First-principles data

Calculations on intermetallic Mg2ZnAl2 (space group P2/m) with DFT (PBEsol) yield a unit cell volume of 90.82 Å³ and a number of formula units Z of 1.
With WC, we obtain for TaVO5 (space group Pmn21) a unit-cell volume (Z = 2) of 180.5 Å³ and a volume per atom of 12.90 Å³.
Calculations on the potassium lithium gallium fluoride K2LiGaF6 (space group Fm-3m) with DFT (r2SCAN) yield a unit cell volume of 498.0 Å³ and a number of formula units Z of 4.
With hybrid DFT (HSE06), we obtain for Sr2Hf3O8 (space group C2/m) a unit-cell volume (Z = 2) of 394.9 Å³.
Calculations on intermetallic Cu5PdNi2 (space group I4/mmm) with vdW-DF3-opt1 yield a conventional cell volume (Z = 2) of 184.7 Å³.
With HISS, we obtain for the palladium silicide PdSi (space group Pm-3m) a unit-cell volume of 27.61 Å³, a number of formula units Z of 1 and a volume per atom of 13.81 Å³.
With DFT (r2SCAN), we obtain for Ba3Hf2O7 (space group I4/mmm) a conventional cell volume (24 atoms) of 379.9 Å³.
With MS2, we obtain for monoclinic ZnAs2 a unit cell volume of 547.7 Å³ and a number of atoms in the cell of 24.
With DFT (PBEsol), we obtain for ZrOTe (space group P4/nmm) a unit-cell volume of 116.6 Å³ and a number of formula units Z of 2.
With DFT (r2SCAN), we obtain for Dy2O3 (space group Ia-3) a cell volume (Z = 16) of 1190 Å³.
Calculations on the yttrium molybdenum nitride YMoN3 (space group C2/c) with r²SCAN+rVV10 yield a volume of the conventional unit cell (40 atoms) of 574.0 Å³.
With DFT (PBE), we obtain for intermetallic CsRb3Au4 (space group Pm-3m) a unit cell volume of 375.0 Å³ and a number of formula units Z of 1.
Calculations on the lead cadmium selenide Pb4CdSe5 (space group I4/m) with GFN1-xTB (tight binding) yield a unit cell volume of 515.4 Å³ and a number of atoms in the cell of 20.
With DFT (r2SCAN), we obtain for double perovskite Ba2YReO6 a unit cell volume (40 atoms) of 589.2 Å³.
With DFT (PBE), we obtain for K2TaNbO6 (space group Fm-3m) a unit-cell volume of 520.8 Å³, a number of formula units Z of 4 and a volume per atom of 13.02 Å³.
With DFT (r2SCAN), we obtain for the scandium hafnium selenide Sc2HfSe4 (space group Cmmm) a unit cell volume (14 atoms) of 314.9 Å³.
With AM05+U, we obtain for the calcium lead titanium oxide CaPbTi2O6 (space group Pmm2) (remark: doubtful: it relaxed to a cell whose proportions differ from the given one's by over 8%) a cell volume (10 atoms) of 122.2 Å³.
Calculations on Cs2AuPCl6 (space group P4/mmm) with PET-OMAD-S (machine-learned potential) yield a unit cell volume (10 atoms) of 265.5 Å³.
With DFT (PBEsol), we obtain for intermetallic WMo (space group Cmmm) a unit-cell volume of 62.17 Å³ and a number of formula units Z of 2.
Calculations on intermetallic TiNi8 (space group I4/mmm) with DFT (r2SCAN) yield a cell volume (Z = 2) of 196.4 Å³.
With HSE12, we obtain for intermetallic Ni3AgAu2In6 (space group R-3) a unit cell volume (hexagonal axes, Z = 3) of 711.6 Å³.
With r²SCAN+rVV10, we obtain for LaB2N3 (space group P63/mcm) a cell volume of 137.9 Å³ and a number of atoms in the cell of 12.
Calculations on CrGeWO6 (space group P42nm) with r²SCAN+U yield a cell volume (Z = 2) of 183.2 Å³.
With r²SCAN+rVV10, we obtain for the tantalum telluride Ta2Te (space group P4/nmm) a unit cell volume (Z = 2) of 129.2 Å³.
With r²SCAN+D3, we obtain for Mg(OH)2·H2O (space group P1) a unit cell volume (Z = 1) of 61.04 Å³.
With DFT (LDA), we obtain for intermetallic Ba2AlAu (space group Amm2) a volume of the conventional unit cell (8 atoms) of 259.4 Å³ and a volume per atom of 32.43 Å³.
With rev-vdW-DF2, we obtain for SnTiSSe3 (space group Pm) a volume of the conventional unit cell of 145.8 Å³ and a number of atoms in the cell of 6.
With r²SCAN+D3(BJ), we obtain for Hf2Au3Cu (space group P4mm) a cell volume of 103.7 Å³ and a number of atoms in the cell of 6.
With r²SCAN+rVV10, we obtain for La6Ge2I7 (space group C2/m) a cell volume (30 atoms) of 1139 Å³ and a volume per atom of 37.98 Å³.
Calculations on pyrite-type GeN2 (space group Pa-3) with DFT (r2SCAN) yield a unit cell volume (Z = 4) of 102.4 Å³ and a volume per atom of 8.532 Å³.
Calculations on Cd2STe (space group P-4m2) with PET-MAD-S 1.6 (machine-learned potential) yield a conventional cell volume of 120.1 Å³ and a number of atoms in the cell of 4.
With DFT (PBE), we obtain for NbSiC2 (space group R3m) a cell volume (hexagonal axes, Z = 3) of 148.5 Å³.